Calculated properties

Calculations on Zn₂Pd₃O₈ (space group C2/m, monoclinic) with PBEsol yield a volume of the unit cell (Z = 2) of 292.2 Å³ and a volume per atom of 11.24 Å³.
With r2SCAN, we obtain for AlCo₂ (space group P4/mmm, tetragonal) a unit-cell volume of 68.16 Å³ and a number of atoms in the cell of 6.
Calculations on Sn₂Co₂Ca (space group I4/mmm, tetragonal) with HISS+SOC yield a unit-cell volume (10 atoms) of 195.7 Å³.
With HSE06, we obtain for TiMo3CN3 (space group Pm-3m) a unit-cell volume of 78.24 Å³, a number of formula units Z of 1 and a volume per atom of 9.780 Å³.
Calculations on Ti₂ZrBa₃O₉ (space group Cmm2, orthorhombic) with PBEsol yield a cell volume of 405.1 Å³ and a number of atoms in the cell of 30.
With r2SCAN, we obtain for Ga₅Ni (space group I4/mcm, tetragonal) a unit cell volume of 378.0 Å³ and a number of formula units Z of 4.
Calculations on BiZnIn (space group Cm, monoclinic) with PBEsol yield a cell volume V of 297.3 Å³ and a number of atoms in the cell of 12.
With SCAN, we obtain for ScRbS₂ (space group P6₃/mmc, hexagonal) a unit-cell volume of 193.6 Å³ and a number of formula units Z of 2.
Calculations on WZrGe₂Si₂ (space group Amm2, orthorhombic) with PBE yield a cell volume V (12 atoms) of 190.9 Å³.
With PET-OMat-S (machine-learned potential), we obtain for IrCoRhV (space group Pmmm, orthorhombic) a cell volume (4 atoms) of 51.82 Å³.
Calculations on ZrTaNb6 (space group Amm2) with HSE06 yield a cell volume V (Z = 2) of 294.8 Å³.
With r2SCAN, we obtain for NbKTe₂ (space group P6̄m2, hexagonal) a unit cell volume of 113.7 Å³ and a number of formula units Z of 1.